Calculated properties

Crystal	Symmetry	Functional	Unit-cell volume (20 atoms) [Å³]
tetragonal HfSrO3	I4/mcm	r2SCAN	273.5